Calculated properties

Within WC, L12 Ag3Mg [Pm-3m] is found to have a conventional cell volume (4 atoms) of 68.37 Å³ and a volume per atom of 17.09 Å³.